AuScO (P-1); DFT-r2SCAN; volume of the conventional unit cell: 1070 Å³; number of atoms in the cell: 72